Formula  Space group  Case  Theory  Remark  Highest phonon wavenumber at q = 0 (without LO–TO splitting) [cm^-1]
AgCu2AsTe4  I-42m  -1.6% biaxial strain in the (001) plane  r2SCAN  without LO-TO splitting  196